Calculated properties

Calculations on Sr3Bi2O8 (#166) with HSE06 yield a density of 6.072 g cm⁻³, a mean nearest-neighbour distance of 2.077 Å, an a of 6.147 Å, a c-axis lattice parameter of 20.28 Å and an average Bi-site bond length (4 nearest neighbors) of 1.974 Å.

Calculations on SrCd2P2 (P-3m1) with r2SCAN yield an ε∞ of 9.64, an ionic part of the relative permittivity of 8.76, a n of 3.11, a n_max − n_min of 0.160, a reflectance in the transparent region below the gap of 0.263 and an optical polarizability of 21.3 Å³ per formula unit.

Calculations on CePdAs (#194) with HSE06 yield a calculated VBM–CBM gap of 0.00 eV.

Calculations on LaRuGe2 (#62) with r2SCAN yield a density of electronic states at εF of 0.48 per eV per atom.